Calculated properties

hexagonal KBC [P63/mmc, No. 194]
functional: HSE06
unit-cell volume (Z = 2): 69.17 Å³

Ca2Ge3O8 [C2/m]
functional: rigid-ion Morse (force field)
volume of the conventional unit cell: 307.6 Å³
number of atoms in the cell: 26
volume per atom: 11.83 Å³